DFT results

We ran EAM (force field) on orthorhombic Fe4Ni in No. 69 and found that its cell volume (20 atoms) is 233.7 Å³.

We ran DFT-LDA on HgZn2PSb in P4mm and found that its cell volume is 111.2 Å³ and its number of formula units Z is 1.

When Cs2TlInBr6 in Fm-3m is calculated with r2SCAN+rVV10, the cell volume is 1520 Å³ and the number of atoms in the cell is 40.

We ran r2SCAN+rVV10 on monoclinic Mg7Zn8AlOF31 in No. 8 and found that its cell volume is 1059 Å³ and its number of atoms in the cell is 96.